Compound, Space group, Functional, Result
InNiY, "P-62m, no. 189", DFT-r2SCAN, Y-site V_zz 1.69 ×10²¹ V/m²; (V_xx − V_yy)/V_zz at the Y site 0.76; In-site V_zz -3.89 ×10²¹ V/m²; (V_xx − V_yy)/V_zz at the In site 0.38; In quadrupolar coupling constant C_Q (absolute value) 72.6 MHz; In NQR frequency ν_NQR (highest line) 12.0 MHz
TlCs4I5, "I4, no. 79", r2SCAN+rVV10, Cs-site V_zz 1.76 ×10²¹ V/m²; (V_xx − V_yy)/V_zz at the Cs site 0.71; Cs quadrupolar coupling constant C_Q (absolute value) 0.146 MHz; Cs NQR frequency ν_NQR (highest line) 0.030 MHz; Tl-site V_zz 2.75 ×10²¹ V/m²; (V_xx − V_yy)/V_zz at the Tl site 0.00
Ca3Ru4Sn4, I-43m, DFT-r2SCAN, Ca-site V_zz -4.94 ×10²¹ V/m²; (V_xx − V_yy)/V_zz at the Ca site 0.00; Ca quadrupolar coupling constant C_Q (absolute value) 4.87 MHz; Ca NQR frequency ν_NQR (highest line) 1.04 MHz; Ru-site V_zz -3.82 ×10²¹ V/m²; (V_xx − V_yy)/V_zz at the Ru site 0.00
Ga3PdBa4, "Pmm2, no. 25", DFT-r2SCAN, Pd-site V_zz -5.55 ×10²¹ V/m²; (V_xx − V_yy)/V_zz at the Pd site 0.10; Pd quadrupolar coupling constant C_Q (absolute value) 88.6 MHz; Pd NQR frequency ν_NQR (highest line) 26.5 MHz
SnAcF7, "P21, no. 4", DFT-r2SCAN, Ac-site V_zz 19.1 ×10²¹ V/m²; (V_xx − V_yy)/V_zz at the Ac site 0.79; Sn-site V_zz 1.08 ×10²¹ V/m²; (V_xx − V_yy)/V_zz at the Sn site 0.59
Ti2SbS, "R3m, no. 160", DFT-r2SCAN, Sb-site V_zz -9.57 ×10²¹ V/m²; (V_xx − V_yy)/V_zz at the Sb site 0.00; Sb quadrupolar coupling constant C_Q (absolute value) 126 MHz; Sb NQR frequency ν_NQR (highest line) 37.7 MHz; S-site V_zz -0.85 ×10²¹ V/m²; (V_xx − V_yy)/V_zz at the S site 0.00
Ga2Ir3Ca, "P6/mmm, no. 191", DFT-r2SCAN, Ca-site V_zz 0.16 ×10²¹ V/m²; (V_xx − V_yy)/V_zz at the Ca site 0.00; Ca quadrupolar coupling constant C_Q (absolute value) 0.157 MHz; Ca NQR frequency ν_NQR (highest line) 0.034 MHz; Ga-site V_zz -9.75 ×10²¹ V/m²; (V_xx − V_yy)/V_zz at the Ga site 0.00
tetragonal thallium indium selenide, -, r2SCAN+rVV10, Se-site V_zz -18.0 ×10²¹ V/m²; (V_xx − V_yy)/V_zz at the Se site 0.50
MgTa2Ir3Sb3, Cc, DFT-r2SCAN, Mg-site V_zz -0.38 ×10²¹ V/m²; (V_xx − V_yy)/V_zz at the Mg site 0.56; Mg quadrupolar coupling constant C_Q (absolute value) 1.82 MHz; Mg NQR frequency ν_NQR (highest line) 0.517 MHz
C6H10N3O6PZn, "P-1, no. 2", r2SCAN+rVV10, Zn-site V_zz 2.08 ×10²¹ V/m²; (V_xx − V_yy)/V_zz at the Zn site 0.73; Zn quadrupolar coupling constant C_Q (absolute value) 6.13 MHz; Zn NQR frequency ν_NQR (highest line) 1.70 MHz; P-site V_zz 2.82 ×10²¹ V/m²; (V_xx − V_yy)/V_zz at the P site 0.35
PbLiClF2, "Cmcm, no. 63", DFT-r2SCAN, Cl-site V_zz -1.16 ×10²¹ V/m²; (V_xx − V_yy)/V_zz at the Cl site 0.35; Cl quadrupolar coupling constant C_Q (absolute value) 2.30 MHz; Cl NQR frequency ν_NQR (highest line) 1.17 MHz; F-site V_zz -3.12 ×10²¹ V/m²; (V_xx − V_yy)/V_zz at the F site 0.71
Os3SrBa2O12, "R-3m, no. 166", DFT-r2SCAN, Ba-site V_zz -3.68 ×10²¹ V/m²; (V_xx − V_yy)/V_zz at the Ba site 0.00; Ba quadrupolar coupling constant C_Q (absolute value) 21.0 MHz; Ba NQR frequency ν_NQR (highest line) 10.5 MHz; Sr-site V_zz 2.45 ×10²¹ V/m²; (V_xx − V_yy)/V_zz at the Sr site 0.00